DFT results

At the r²SCAN+U level, orthorhombic CrVO4 (space group Cmcm) (at 600 K) shows a lattice thermal conductivity of 13 W/(m K), an isotopically pure lattice thermal conductivity of 13 W/(m K), a lattice thermal conductivity in 100 nm grains of 8.6 W/(m K), a lattice thermal diffusivity of 3.9 mm²/s, an isochoric heat capacity of 3.23 MJ/(m³ K) and a heat capacity weighted anharmonic linewidth percent of frequency of 1.6. According to r²SCAN+rVV10, Pmmn CrSBr(001) on P-3m1 MgCl2(0001) has a work of separation of 0.150 J/m², a shortest distance across of 3.55 Å and an interface dipole of 0.0142 eV. According to N12-SX, 1T-SnSe2 (-0.75% isotropic strain within the (10-10) plane) has a calculated band gap of 1.4 eV. In experiments on unstrained SnSe2 (P-3m1), the band gap is 1.02 eV. According to DFT-r2SCAN, Dy3S2Cl5 (space group Pnma) has an electron density of states mass of 4.3 m_e, an effective density of conduction states at 300 K of 2.3e+20 per cm³, a distance to the next conduction band of 0.00 eV, a hole mass of 1.2 m_e, a hole density of states mass of 2.6 m_e and an effective density of valence states at 300 K of 1e+20 per cm³. According to DD-RSH-CAM, F_O in In(NO3)3 (space group Cc, monoclinic) (4a site at (0.04, 0.33, 0.81)) has a transition level above valence band (+1/0) of 3.80 eV, a transition level below conduction band (+1/0) of 5.31 eV, a transition level above valence band (0/-1) of 5.10 eV and a transition level below conduction band (0/-1) of 4.01 eV. At the DFT-r2SCAN level, NaHg2AcF8 (space group P2/m, monoclinic) shows an electrons per atom (filled shells, F 2p) of 5.6 and a band centre from the valence band top (filled shells, F 2p) of -1.95 eV. According to DFT-r2SCAN, CaSiN2 (space group Pbca) has an isochoric specific heat at 298 K of 0.687 J/(g K). According to DFT-r2SCAN, Ba3Ca2Mg2Au4 (space group P-3m1, trigonal) has a permittivity at 633 nm (ε1) of -13 and a permittivity at 633 nm (ε2) of 11. According to DFT-r2SCAN, CaSc4Ni5 (space group P4/mmm, tetragonal) has an absorption of a small sphere in water (400 to 700 nm) of 23 μm²/μm³ and an absorption of a small sphere in water (700 to 1350 nm) of 7.4 μm²/μm³. At the DFT-r2SCAN level, AgNiTe2 (space group R-3m, rhombohedral) shows a calculated band gap with spin-orbit coupling of 0.00 eV. At the HSE06+SOC level, electron carriers in BaMoO4 (space group P2_1/m, monoclinic) (remark: The electrons are so heavy that they may hop rather than move in bands, which the calculation assumes) shows a highest power factor over relaxation time (300 K) of 16 ×10¹⁰ W/(m K² s), a highest power factor over relaxation time (600 K) of 16 ×10¹⁰ W/(m K² s) and a highest power factor over relaxation time (900 K) of 15 ×10¹⁰ W/(m K² s). According to r²SCAN+rVV10, Rb3LaTb2Se6 (space group C2/m, monoclinic) has a hole mass (along a) of 0.62 m_e, a hole mass (along b) of 0.63 m_e and a hole mass (normal to the ab plane) of 3.5 m_e. According to DD-r²SCANH, CsTaF6 (space group R-3, rhombohedral) (constrained to the TlTaF6 lattice) has a calculated smallest direct gap of 12.68 eV. According to DFT-HSE06, Si substituting for Bi (site 2 of 2) in SrPdBi2O6 (space group R3) (1 in 8) (remark: doubtful: it includes the strain energy of another functional's geometry) has a substitution energy of -2.2 eV. At the DFT-r2SCAN level, Mg2SnO4 (space group P4122) shows a highest mode slope of 4.8 cm-1/GPa, a highest mode Gruneisen parameter of 1.07, a least Gruneisen parameter of modes from 50 cm-1 of -0.4 and a bulk modulus of 147 GPa. At the DD-RSH-CAM level, V_O in orthorhombic YAlO3 (Wyckoff 4c, x = 0.48, y = 0.25, z = 0.58) (remark: further charges may be stable) shows a transition level above valence band (-1/-2) of 7.74 eV and a transition level below conduction band (-1/-2) of 1.20 eV. According to DFT-r2SCAN, Nb3NiN (space group Cmcm, orthorhombic) has a quadrupole coupling size (N) of 0.428 MHz and a highest NQR line (N) of 0.406 MHz. At the DFT-r2SCAN level, CuMgO2 (space group I4_1/amd, tetragonal) shows a vibrational free energy (50 K) of 63 meV/atom, a vibrational free energy (100 K) of 62 meV/atom, a vibrational free energy (200 K) of 55 meV/atom, a vibrational free energy (298 K) of 39 meV/atom, a vibrational free energy (600 K) of -45 meV/atom and a vibrational free energy (1000 K) of -212 meV/atom. At the r²SCAN+rVV10 level, the Hf3Al3C5(0001)/TiS3(001) interface shows a shortest distance across of 2.30 Å and an interface dipole of -1.37 eV. According to DFT-r2SCAN, Bi6CrO12 (space group R-3, rhombohedral) has an electron density of states mass of 3.5 m_e, an effective density of conduction states at 300 K of 1.6e+20 per cm³, a distance to the next conduction band of 0.07 eV, a hole mass of 1.0 m_e, a hole density of states mass of 2.2 m_e and an effective density of valence states at 300 K of 8.2e+19 per cm³. At the DFT-r2SCAN level, Y6Ag2In (space group Immm) shows a plasma frequency of 1.46 eV, a rms Fermi velocity of 1.60 ×10⁵ m/s, a resistivity times mean free path of 40.9 ×10⁻¹⁶ Ω m², a lowest plasma frequency of 1.31 eV, a highest plasma frequency of 1.67 eV and a resistivity times mean free path along best axis of 31.5 ×10⁻¹⁶ Ω m². According to r²SCAN+rVV10, Rb3Ti3P7S25 (space group P6_3, hexagonal) has a gap slope with pressure of 22.1 meV/GPa, a calculated gap slope with log volume of -0.34 eV, a calculated least direct gap slope with log volume of -0.34 eV and a hydrostatic bulk modulus of 15.5 GPa. According to r²SCAN+rVV10, the AlGaAs2(001) [zincblende (100)]/TiO2(100) (P4_2/mnm) interface has a work of separation of 0.392 J/m², a shortest distance across of 1.96 Å and an interface dipole of -0.272 eV. At the DFT-r2SCAN level, V5Mo3 (space group P4/mmm) shows a mean Bader basin volume (V) of 11.6 Å³ and a mean Bader basin volume (Mo) of 18.0 Å³.